Q: What does GGA-PBEsol give for AgZn2AlSe4 in Pm?
A: The volume of the unit cell (8 atoms) is 187.4 Å³.

Q: What does SevenNet-l3i5 (machine-learned potential) give for low quartz (silicon(IV) oxide)?
A: The volume of the unit cell is 120.7 Å³ and the number of formula units Z is 3.

Q: What does r2SCAN+rVV10 give for BiCsK<sub>2</sub> in P6<sub>3</sub>mc, no. 186?
A: The volume of the unit cell is 386.2 Å³, the number of atoms in the cell is 8 and the volume per atom is 48.28 Å³.

Task: estimate the r²SCAN result for AuMoN in P-3m1, no. 164.
Answer: volume of the unit cell 81.24 Å³ and number of atoms in the cell 6

Q: What does r2SCAN+rVV10 give for MnRa<sub>2</sub>S<sub>3</sub> in Pnma, no. 62?
A: The volume of the unit cell is 690.5 Å³, the number of atoms in the cell is 24 and the volume per atom is 28.77 Å³.

Task: estimate the GGA-PBE result for InLi<sub>3</sub> in P2<sub>1</sub>/m, no. 11.
Answer: volume of the unit cell 150.3 Å³, number of formula units Z 2 and volume per atom 18.79 Å³

Task: estimate the SevenNet-l3i5 (machine-learned potential) result for Ge<sub>2</sub>O<sub>10</sub>Sb<sub>3</sub> in C2/m, no. 12.
Answer: volume of the unit cell 373.2 Å³ and number of formula units Z 2

Task: estimate the GGA-PBEsol result for Li4CaSb2 in R-3m.
Answer: volume of the unit cell (hexagonal axes, 21 atoms) 446.1 Å³ and volume per atom 21.24 Å³

Q: What does GGA-PBEsol give for LaPSZn in R-3m, no. 166?
A: The volume of the unit cell (hexagonal axes) is 535.1 Å³ and the number of formula units Z is 6.

Task: estimate the GGA-PBEsol result for AlBaZn<sub>2</sub> in Cmcm, no. 63.
Answer: volume of the unit cell 378.3 Å³ and number of atoms in the cell 16

Q: What does WC give for Y2HfTiN2O4 in C2?
A: The volume of the unit cell is 243.0 Å³ and the number of atoms in the cell is 20.

Task: estimate the rSCAN result for FHfN in F-43m, no. 216.
Answer: volume of the unit cell (Z = 4) 133.6 Å³